DFT results

| Crystal | Space group | System | experimental value | Theory | Remark | Result |
|---|---|---|---|---|---|---|
| Ti5Co2Zn4 | I4/mmm, tetragonal | - | - | r2SCAN | - | enthalpy of formation -0.28 eV/atom |
| Ag2RhCl6 | R-3 | neutral Rh vacancy, 36-atom cell, from the pure elements | - | rMS-RPBEl | doubtful: it includes the strain energy of another functional's geometry | E_form 2.22 eV |
| MnRuZn4 | Immm, orthorhombic | - | - | r2SCAN | not the ground state | calculated band gap 0.00 eV |
| Li3MnTaO6 | C2, monoclinic | - | - | r²SCAN+U | - | first-neighbor distance r(Mn–O) 1.89 angstrom; first-neighbor distance r(Li–O) 1.94 angstrom; first-neighbor distance r(Ta–O) 1.98 angstrom |
| TiMoReS6 | P3m1, trigonal | at p = 2 GPa | - | r²SCAN+rVV10 | - | unit-cell parameter a 3.229 angstrom; unit cell dimension c 17.41 angstrom; mass density 5.519 g/cm3; nearest-neighbor distance averaged over all atoms 2.397 angstrom; shortest Ti–neighbor distance in the first coordination shell 2.391 angstrom; distance from Ti to its farthest first-shell neighbor 2.410 angstrom |
| C10H18CoN2O8 | P21/c, monoclinic | - | - | r²SCAN+rVV10 | - | energy above hull (E_hull) 185 meV atom⁻¹; crystal binding energy relative to isolated atoms 4.53 eV/atom; mass density 1.68 g/cm3 |
| Rh3Zn2Sb | P-3m1 | +3% uniaxial strain along [11-20] | - | PBEsol | without LO-TO splitting | highest Γ-point phonon frequency 213 cm-1 |
| BaSrNb4O12 | P4/mmm | (211) surface, ending in half a plane of O over 2 Nb | - | r2SCAN | - | surface energy averaged over both terminations 0.71 J/m^2; mean tensile surface stress τ (in-plane average) 0.4 N/m |
| Ag2CdSnSe3S | Cm, monoclinic | vanadium substituting for Sn, growth conditions giving the lowest defect formation energy | - | r²SCAN+rVV10 with HSE06 band edges | - | defect formation energy at the valence band maximum (q = +1) 1.10 eV; defect formation energy at the valence band maximum (q = 0) 1.38 eV; defect formation energy at the valence band maximum (q = -1) 2.30 eV |
| K2HfHF5 | Amm2 | at 8 GPa | - | r2SCAN | - | strong-absorption onset (α = 10 μm⁻¹) 6.156 eV; power reflection coefficient at 589 nm 5.945 %; real part of the complex refractive index at 589 nm 1.645; extinction coefficient k at 589 nm 0.000; real part of the complex refractive index at 193 nm 2.112; extinction coefficient k at 193 nm 0.467 |
| MgTiAl2 | P4/mmm, tetragonal | - | - | r2SCAN | - | slope of ln(magnetic moment) vs. ln(volume) 6.90; bulk modulus 87.9 GPa |
| Pb2Hg3ZnS6 | P3m1, trigonal | - | - | TASK | - | hole conductivity effective mass (directional harmonic mean) 0.428 m_e |
| NbHBr6 | P-1, triclinic | - | - | r²SCAN+rVV10 | - | energy above hull (E_hull) 39 meV atom⁻¹; crystal binding energy relative to isolated atoms 3.03 eV/atom; mass density 4.24 g/cm3 |
| Ba2CaCuNi2F14 | Cc, monoclinic | - | - | r²SCAN+U shifted to the HSE06 gap | - | long-wavelength index of refraction 1.95; electronic dielectric constant 3.79; real part of the complex refractive index at 589 nm 1.54; long-wavelength refractive-index anisotropy 0.349; optical anisotropy Δn (589 nm) 0.407; optical absorption edge at 1 μm⁻¹ (direct transitions only) 1.31 eV |
| Mg2Mn(PO4)2 | P21/c, monoclinic | - | - | r²SCAN+U | - | mean Mn spin moment together with the spin it induces in its surroundings 5 μB |
| Cu2ZnGeSe2S2 | Fmm2, orthorhombic | T = 600 K | - | r2SCAN | - | phonon thermal conductivity along the a axis 2.9 W m-1 K-1; b-axis lattice thermal conductivity 3.2 W m-1 K-1; lattice thermal conductivity along [001] 2.7 W m-1 K-1 |
| BaSr3Cu8(BO3)8 | P222, orthorhombic | - | - | r2SCAN | - | first-neighbor distance r(B–O) 1.36 angstrom; first-neighbor distance r(Cu–O) 1.92 angstrom; first-neighbor distance r(Sr–O) 2.60 angstrom; first-neighbor distance r(Ba–O) 2.73 angstrom |
| Ca3Rh2Ga9 | Immm | - | - | r2SCAN | - | cell volume per atom 18.1 A^3/atom |
| Sr2Mg12Ga7 | P-3, trigonal | - | - | r2SCAN | - | Ga 4s PDOS per atom integrated over occupied states 1.7; mean energy of the filled gallium 4s states measured from the Fermi level -6.18 eV; Ga 4p PDOS per atom integrated over occupied states 3.6; mean energy of the filled gallium 4p states measured from the Fermi level -1.87 eV |
| wurtzite-derived Mg2SbN3 | Cmc21 | temperature: 300, mass of: Sb, mass: 50.0 | - | Boltzmann equation in r²SCAN, with Sb's mass set to 50 | - | share of κ_lat due to interband phonon tunnelling at 300 K (r2SCAN, Boltzmann equation, mass substitution on one element) 0.51 %; four-phonon scattering fraction for heat-carrying modes at 300 K from the Boltzmann transport equation with r2SCAN and an altered atomic mass for one element 2.8 %; phonon mean free path at 50% cumulative lattice thermal conductivity at 300 K (BTE, r2SCAN, one element's mass changed) 158.0 nm; a-axis lattice thermal conductivity κ_lat at 300 K with mass substitution on one element (r2SCAN, phonon BTE) 48.77 W m-1 K-1; b-axis lattice thermal conductivity at 300 K (BTE, r2SCAN) with the atomic mass of one element changed 53.81 W m-1 K-1; κph ∥ c (300 K, phonon BTE, DFT-r2SCAN, modified mass for one element) 64.61 W m-1 K-1 |
| 57R-SiC | R3m, rhombohedral | (10-14) surface, top layer Si (out of Si4C4), then C (out of SiC), Si (out of SiC), a half-occupied layer of Si4C4, 2 C (out of SiC2), 2 Si, C, Si, a half-occupied layer of C, SiC (out of Si2C) and Si, from the bulk band edges | SiC (phase not stated): surface ionisation energy = 6.5 eV (approximate value) | HSE06 | - | valence band maximum below the vacuum level 6.13 eV |
| Sn2TeS6 | P-31m, trigonal | electrons | - | HSE06 + spin-orbit coupling | - | Seebeck coefficient (1e+18 cm⁻³ doping, 600 K) -676 uV/K; Seebeck coefficient (1e+19 cm⁻³ doping, 600 K) -478 uV/K; Seebeck coefficient (1e+20 cm⁻³ doping, 600 K) -285 uV/K; Seebeck coefficient (1e+21 cm⁻³ doping, 600 K) -114 uV/K |
| Mg2Ge3O8 | C2/m, monoclinic | Ge_{Mg} center, growth conditions giving the lowest defect formation energy | - | r²SCAN with HSE06 band edges | further charges may be stable | E_form (EF at midgap) 0.17 eV |
| K2NaCr3H12 | C2/c, monoclinic | - | - | r²SCANh | - | total magnetic moment per atom 0.00 μ_B/atom |